{"formula": "Ba4Fe", "sg": "Pm-3m", "xc": "r2SCAN+SOC", "remark": "another spin order may be lower", "net magnetisation [μB per formula unit]": 2.24}
{"formula": "Ti3Cr3Al2C4", "sg": "P-3m1", "xc": "DFT-PBEsol", "total magnetic moment per formula unit [μB]": 0.48}
{"formula": "Cl₆Cs₂MnTl", "sg": "P4/mmm, no. 123", "xc": "r2SCAN+rVV10", "magnetic moment per formula unit [μB]": 0.00}
{"formula": "CaCu3Ga2Sb2O12", "sg": "Pn-3", "xc": "DFT (r2SCAN)", "net moment [μB/formula unit]": 3.0}
{"formula": "Ca₄Cl₆O", "sg": "P6₃mc, no. 186", "xc": "r2SCAN+rVV10", "net magnetic moment [μB per formula unit]": 0.00}
{"formula": "CoO₈S₂Sr", "sg": "C2/m, no. 12", "xc": "MGGAC", "remark": "another spin order may be lower", "total magnetic moment [μB/formula unit]": 3.00}
{"formula": "K4NaCe3O8", "sg": "R-3m", "xc": "r2SCAN+U", "magnetic moment [μB/formula unit]": 1.00}
{"formula": "WCrFeAl", "sg": "F-43m", "xc": "DFT (r2SCAN)", "magnetic moment per formula unit [μB]": 1.01}